| Formula | Functional | Specific interface energy γ_i [J m-2] |
|---|---|---|
| PdSb deposited on α-Ga₂O₃ (0001) | r²SCAN | 1.59 |
| PdGa on CdSe(0001) | r²SCAN | 0.98 |